Calculations on La3MnGaSe7 in P63, #173 with DFT (r2SCAN) yield a volume of the unit cell of 626.9 Å³ and a number of formula units Z of 2.
With HISS, we obtain for Sc6Pd3LiAg2 in Immm, #71 a volume of the unit cell (Z = 2) of 453.4 Å³ and a volume per atom of 18.89 Å³.
With DFT (PBEsol), we obtain for Zr3C in R-3c, #167 a volume of the unit cell (hexagonal axes) of 441.7 Å³ and a number of atoms in the cell of 24.
With DFT (PBEsol), we obtain for Bi2Sb4O8S in P-1 a volume of the unit cell of 264.1 Å³, a number of formula units Z of 1 and a volume per atom of 17.61 Å³.
Calculations on Hf2CGe in Imm2, #44 with DFT (r2SCAN) yield a volume of the unit cell of 122.2 Å³ and a number of formula units Z of 2.
Calculations on PbHg2ZnTe4 in Pmm2, #25 with r2SCAN+rVV10+SOC yield a volume of the unit cell (Z = 1) of 281.6 Å³.
With PBEsol+D3, we obtain for Sr4As2O in I4mm, #107 a volume of the unit cell of 367.5 Å³ and a number of atoms in the cell of 14.
Calculations on BaCoRhAs2 in I-4m2, #119 with DFT (r2SCAN) yield a volume of the unit cell of 204.2 Å³, a number of atoms in the cell of 10 and a volume per atom of 20.42 Å³.
Calculations on CsRb2InBi2 in Ibam with r2SCAN+rVV10 yield a volume of the unit cell of 1121 Å³ and a number of atoms in the cell of 24.
Calculations on InAl5As4P2 in P3m1 with GFN1-xTB (tight binding) yield a volume of the unit cell (12 atoms) of 266.9 Å³.
With WC, we obtain for HfSn2C3 in P3m1, #156 a volume of the unit cell (Z = 1) of 95.87 Å³ and a volume per atom of 15.98 Å³.
With SevenNet-0 (machine-learned potential), we obtain for Sc2CuAg3 in P4mm, #99 a volume of the unit cell of 109.1 Å³, a number of formula units Z of 1 and a volume per atom of 18.19 Å³.
Calculations on PbSe2 in I4/mcm, #140 with MACE-MPA-0 (machine-learned potential) yield a volume of the unit cell (Z = 4) of 329.3 Å³.
Calculations on Sc2Rh4ZnGe in R-3m with HSEsol yield a volume of the unit cell (hexagonal axes) of 343.2 Å³ and a number of formula units Z of 3.
With DFT (r2SCAN), we obtain for B2Al2NP3 in C2, #5 a volume of the unit cell (Z = 2) of 213.5 Å³.
With DFT-LDA, we obtain for Cd3HgS3Se in Amm2, #38 a volume of the unit cell of 403.7 Å³ and a number of formula units Z of 2.